{"compound": "Cl2O2S", "space_group": "No. 43", "system": "at 2 GPa", "method": "ωB97X", "calculated energy band gap [eV]": 11.16}